Calculations on hexagonal TiAu5 (space group P-62m) with PBEsol+DMFT yield a Sommerfeld coefficient of 13.674 mJ/(mol K²).
With PBEsol+DMFT, we obtain for CoPtPd2 (space group I-4m2) (on the lattice of CoPtNi2) a Sommerfeld coefficient of 52.92 mJ/(mol K²).
Calculations on tetragonal Ti2Cu3 (space group P4/nmm) with PBEsol+DMFT yield a Sommerfeld coefficient of 12.410 mJ/(mol K²).
Calculations on Ruddlesden–Popper Sr3V2O7 (space group I4/mmm) with PBEsol+DMFT yield a Sommerfeld coefficient of 18.43 mJ/(mol K²).
Calculations on tetragonal MoRh4 (space group I4/mmm) with PBEsol+DMFT yield a Sommerfeld coefficient of 16.890 mJ/(mol K²).
Calculations on tetragonal LuTi2Co3 (space group P4/mmm) with PBEsol+DMFT yield a Sommerfeld coefficient of 25.782 mJ/(mol K²).
With PBEsol+DMFT, we obtain for monoclinic Ba4Mo2S5O3 (space group C2/m) a Sommerfeld coefficient of 53.73 mJ/(mol K²).
With PBEsol+DMFT, we obtain for orthorhombic ZrMoW2N2 (space group Amm2) a Sommerfeld coefficient of 8.700 mJ/(mol K²).
Calculations on monoclinic Sc2Cr2CSi2 (space group C2/m) with PBEsol+DMFT yield a Sommerfeld coefficient of 8.162 mJ/(mol K²).
With PBEsol+DMFT, we obtain for Z-phase NbCrN a Sommerfeld coefficient of 3.054 mJ/(mol K²).
With PBEsol+DMFT, we obtain for tetragonal Nb4N5 (space group I4/m) a Sommerfeld coefficient of 4.410 mJ/(mol K²).
With PBEsol+DMFT, we obtain for MoPtAl2 (space group P4/mmm) (on the lattice of MoCuAl2) a Sommerfeld coefficient of 9.692 mJ/(mol K²).
With PBEsol+DMFT, we obtain for CsCl-type RhIn (space group Pm-3m) (+1% uniaxial strain along [111]) a Sommerfeld coefficient of 4.524 mJ/(mol K²).
With PBEsol+DMFT, we obtain for rhombohedral Ti2ZnN (space group R-3m) a Sommerfeld coefficient of 8.464 mJ/(mol K²).
Calculations on CoNiTe4 (space group P21/c) with PBEsol+DMFT yield a Sommerfeld coefficient of 13.782 mJ/(mol K²).
With PBEsol+DMFT, we obtain for tetragonal V7Zn (space group I4/mmm) a Sommerfeld coefficient of 36.000 mJ/(mol K²).
Calculations on monoclinic Sr2Mo2CP2 (space group C2/m) (ε_biax = -1% in the (100) plane) with PBEsol+DMFT yield a Sommerfeld coefficient of 15.617 mJ/(mol K²).
Calculations on orthorhombic Ta2FeIr3 (space group Cmmm) with PBEsol+DMFT yield a Sommerfeld coefficient of 8.934 mJ/(mol K²).
With PBEsol+DMFT, we obtain for cubic HfCo3B (space group Pm-3m) a Sommerfeld coefficient of 2.340 mJ/(mol K²).
Calculations on a (100)-oriented tetragonal YNbSi surface (space group I4/mmm) (5.9 Å slab) with PBEsol+DMFT yield a Sommerfeld coefficient of 10.056 mJ/(mol K²).
With PBEsol+DMFT, we obtain for the (10-11) surface of Co5Te6 (space group R-3) (10.8 Å film) a Sommerfeld coefficient of 43.69 mJ/(mol K²).
With PBEsol+DMFT, we obtain for tetragonal MoSi (space group P4/nmm) (at the lattice parameters of MoAl) a Sommerfeld coefficient of 1.500 mJ/(mol K²).
Calculations on tetragonal Co4AuSn5 (space group P4/mmm) with PBEsol+DMFT yield a Sommerfeld coefficient of 44.77 mJ/(mol K²).
With PBEsol+DMFT, we obtain for tetragonal CaCoSb2 (space group P4/nmm) (P = 6 GPa) a Sommerfeld coefficient of 13.784 mJ/(mol K²).